First-principles data

compound; symmetry; method; result
MgHg7S4Se4; P3m1; DFT-r2SCAN; "conventional cell volume 439.2 Å³; number of formula units Z 1; volume per atom 27.45 Å³"
Ti4Mn; P2_13; DFT-r2SCAN; "conventional cell volume 333.6 Å³; number of formula units Z 4"
MoCo; Pmma; DFT-HSE06; "conventional cell volume 49.61 Å³; number of formula units Z 2"
K2NiMnCl6; P2_1/c; r2SCAN+U; conventional cell volume (20 atoms) 470.6 Å³
C5H4N2O3Se2; P-1; HSE06+D3; "conventional cell volume (Z = 2) 387.2 Å³; volume per atom 12.10 Å³"
Ca2NCl; P-3m1; DFT-PBEsol; "conventional cell volume 74.98 Å³; number of atoms in the cell 4"
Ni2Pd3Te5Se5; Cm; r2SCAN+rVV10; conventional cell volume (Z = 2) 645.0 Å³
B4N3As; P-6m2; PBE+D3(BJ); "conventional cell volume 90.59 Å³; number of formula units Z 1"
TlAuS2; Cmcm; DFT-HSE06; conventional cell volume (16 atoms) 493.0 Å³
Ga2Al3BSb4As2; Cm; MACE-MPA-0 (machine-learned potential); "conventional cell volume 613.3 Å³; number of atoms in the cell 24"
CaF2-type FeSi2; -; DFT-r2SCAN; "conventional cell volume 152.6 Å³; number of formula units Z 4"
Ga4PAs3; R3m; DFT-PBEsol; "conventional cell volume (hexagonal axes) 527.9 Å³; number of formula units Z 3"
Al5GaN2As4; Cm; DFT-PBEsol; "conventional cell volume 437.3 Å³; number of formula units Z 2"
PdCoSi2; P21; MACE-MPA-0 (machine-learned potential); conventional cell volume (8 atoms) 98.81 Å³
Ca2LaNbO6; R3; DFT-r2SCAN; "conventional cell volume (hexagonal axes) 431.7 Å³; number of atoms in the cell 30; volume per atom 14.39 Å³"
VW; R-3m; MACE-MPA-0 (machine-learned potential); "conventional cell volume (hexagonal axes) 91.65 Å³; number of atoms in the cell 6; volume per atom 15.27 Å³"
ScNbSe4; P2/m; DFT-r2SCAN; "conventional cell volume 148.3 Å³; number of formula units Z 1"
HfZr2Pd; P4/mmm; PET-OMat-S (machine-learned potential); "conventional cell volume 82.38 Å³; number of atoms in the cell 4"
chalcopyrite CuBSe2; -; DFT-r2SCAN; conventional cell volume (16 atoms) 270.3 Å³
hcp Mg; P63/mmc; PET-OMAD-S (machine-learned potential); conventional cell volume (2 atoms) 44.83 Å³
TaRuRhGa; I-4m2; PET-OMAD-S (machine-learned potential); conventional cell volume (Z = 2) 115.7 Å³
Pd6Se; R-3m; PET-OMat-S (machine-learned potential); conventional cell volume (hexagonal axes, 21 atoms) 328.7 Å³
ZnHgSe2; P-4m2; PET-MAD-S 1.6+D3(BJ) (machine-learned potential); conventional cell volume (4 atoms) 102.3 Å³
full-Heusler TaFe2Al; Fm-3m; PET-OMat-S (machine-learned potential); conventional cell volume (Z = 4) 205.6 Å³